Simulation summary

orthorhombic Nb₂MoZn₆ [Cmc2₁] was studied in r2SCAN meta-GGA, where its volume of the conventional unit cell equals 1034 Å³, its number of formula units Z equals 8 and its volume per atom equals 14.36 Å³.

Within GGA-PBE, tetragonal CaCoO₂ [P4/mmm] is found to have a unit cell volume of 47.09 Å³ and a number of formula units Z of 1.

Within PET-OMAD-S (machine-learned potential), SiMo4Ge7 [Pm] is found to have a unit-cell volume of 182.9 Å³ and a number of atoms in the cell of 12.

Zr5Sn3S [P63/mcm] was studied in r2SCAN meta-GGA, where its conventional cell volume equals 379.8 Å³ and its number of formula units Z equals 2.

Within GGA-PBEsol, InGaSbAs [P3m1] is found to have a unit cell volume of 113.9 Å³ and a number of atoms in the cell of 4.

Within GGA-PBE, HfTaC2 [P-3m1] is found to have a unit cell volume (Z = 1) of 49.28 Å³ and a volume per atom of 12.32 Å³.

Within PET-OMat-S (machine-learned potential), orthorhombic Au₆Ag₂Ge [Cmmm] is found to have a cell volume of 330.9 Å³, a number of atoms in the cell of 18 and a volume per atom of 18.38 Å³.

monoclinic MgZn₃Te₄ [Pm] was studied in MACE-MPA-0 (machine-learned potential), where its unit cell volume equals 249.0 Å³, its number of formula units Z equals 1 and its volume per atom equals 31.12 Å³.

cubic Ti₄O [Pm3̄m] was studied in SCAN, where its conventional cell volume (5 atoms) equals 71.23 Å³.

Within GFN1-xTB (tight binding), monoclinic B₃AlNAsP₂ [Pm] is found to have a cell volume V of 98.92 Å³, a number of atoms in the cell of 8 and a volume per atom of 12.36 Å³.

Within DFT-LDA, tetragonal MgZnO₂ [P4̄m2] is found to have a unit-cell volume of 46.50 Å³, a number of formula units Z of 1 and a volume per atom of 11.63 Å³.

cubic caesium silver antimony bromide was studied in DFT-LDA, where its cell volume (40 atoms) equals 1305 Å³.

Within PET-OMAD-S (machine-learned potential), tetragonal Cs₂PbSnBr₆ [P4/mmm] is found to have a volume of the conventional unit cell of 393.5 Å³ and a number of formula units Z of 1.

trigonal Co₅NiPt₃ [P31m] was studied in HSE06 hybrid DFT, where its cell volume equals 121.3 Å³ and its number of atoms in the cell equals 9.

Within r2SCAN meta-GGA, hexagonal Fe₃AlSn₂ [P6/mmm] is found to have a unit cell volume of 102.6 Å³, a number of formula units Z of 1 and a volume per atom of 17.10 Å³.

Within r2SCAN meta-GGA, orthorhombic Mg₂CuAu₅ [Pbam] is found to have a unit cell volume (16 atoms) of 265.1 Å³.